| formula | symmetry | system | functional | result |
|---|---|---|---|---|
| Ru5Ir2Si2Ge2 | P3m1 | - | PBEsol+DMFT | electronic heat capacity coefficient γ 43.59 mJ/(mol K²) |
| LaRuGeSi | P21/m | - | PBEsol+DMFT | electronic heat capacity coefficient γ 4.036 mJ/(mol K²) |
| CsZnScS3 | Cmcm | - | r2SCAN+rVV10, harmonic | ratio of the lowest phonon gap's upper edge to its lower (1 if there is no gap) by r2SCAN 1; zero-point energy by r2SCAN 35.1 meV per atom; vibrational entropy at 298 K by r2SCAN 195.6 J/(mol K) |
| Co5RuTe12 | C2/m | - | r2SCAN+rVV10 | energy above hull 87 meV/atom; cohesive energy 3.57 eV/atom; states at Fermi level 0.51 per eV per atom; unenhanced Sommerfeld coefficient 21.8 mJ/(mol K²); density 7.63 g/cm³; formation energy with spin-orbit coupling -0.139 eV/atom |
| LiWPt6 | P4/mmm | - | r²SCAN | energy above hull 0.0 meV/atom; cohesive energy 5.85 eV/atom; states at Fermi level 0.52 per eV per atom; unenhanced Sommerfeld coefficient 9.84 mJ/(mol K²); density 19.12 g/cm³; formation energy with spin-orbit coupling -0.372 eV/atom |
| V5RuGa2 | P-4m2 | - | r²SCAN | energy above hull 0.0 meV/atom; cohesive energy 4.78 eV/atom; states at Fermi level 1.04 per eV per atom; unenhanced Sommerfeld coefficient 19.52 mJ/(mol K²); density 7.73 g/cm³ |
| Ca4Pd5P5 | Cmcm | - | r²SCAN | energy above hull 1 meV/atom; cohesive energy 4.34 eV/atom; states at Fermi level 0.34 per eV per atom; unenhanced Sommerfeld coefficient 11.3 mJ/(mol K²); density 5.40 g/cm³ |
| CoCu5Al4 | C2/m | (010) surface, 4.0 Å film | PBEsol+DMFT | electronic heat capacity coefficient γ 40.58 mJ/(mol K²) |